DFT results

tetragonal LiPtPd2 in P4/mmm
functional: r²SCAN
unit cell volume: 56.92 Å³
number of atoms in the cell: 4

monoclinic Fe2Pd8Ag in C2/m
functional: PBEsol
unit cell volume: 315.6 Å³
number of formula units Z: 2
volume per atom: 14.35 Å³

PdNi2Al in P4/mmm
functional: r²SCAN+rVV10
unit cell volume (Z = 1): 48.38 Å³

tetragonal SrB2Se4 in I422
functional: HSE06+D3
unit cell volume (14 atoms): 299.3 Å³

rhombohedral europium(II) carbonate in R3m
functional: PET-OMat-S (machine-learned potential)
unit cell volume (hexagonal axes): 202.5 Å³
number of formula units Z: 3
volume per atom: 13.50 Å³

monoclinic magnesium metavanadate in C2/m
functional: r²SCAN
unit cell volume (18 atoms): 202.3 Å³
volume per atom: 11.24 Å³

C14H14N4S4 in P-1
functional: r²SCAN+D3(BJ)
unit cell volume: 390.0 Å³
number of atoms in the cell: 36

orthorhombic lithium orthovanadate in Pmn2_1
functional: SevenNet-0 (machine-learned potential)
unit cell volume: 177.9 Å³
number of formula units Z: 2
volume per atom: 11.12 Å³